Simulation summary

CeZnGe (P63/mmc), (10-14) surface / RPBE / adsorption energy of whole CO2 in RPBE: -1.65 eV